Calculated properties

- orthorhombic Ba<sub>3</sub>As<sub>2</sub>O [Pbam]: r²SCAN+rVV10 rms displacement at 298 K (Ba, a) 0.117 Å, rms displacement at 298 K (Ba, b) 0.118 Å, rms displacement at 298 K (Ba, c) 0.101 Å, rms displacement at 298 K (As, a) 0.117 Å, rms displacement at 298 K (As, b) 0.119 Å, rms displacement at 298 K (As, c) 0.117 Å
- monoclinic CsCu<sub>2</sub>MoBr<sub>8</sub> [C2/m]: r²SCAN+U+rVV10 electrons per atom (filled shells, Cs 5p) 6.0, band centre from the Fermi level (filled shells, Cs 5p) -7.14 eV, electrons per atom (filled shells, Cu 3d) 9.5, band centre from the Fermi level (filled shells, Cu 3d) -2.28 eV, electrons per atom (filled shells, Mo 4d) 4.6, band centre from the Fermi level (filled shells, Mo 4d) -3.10 eV
- monoclinic Ca<sub>2</sub>GaIrO<sub>6</sub> [P2<sub>1</sub>/c]: r²SCAN bulk modulus 181 GPa
- orthorhombic EuNi<sub>5</sub>As<sub>3</sub>(021) surface [Cmcm], outermost layer a half-occupied layer of Ni, subsurface Eu: r²SCAN surface energy 1.37 J/m²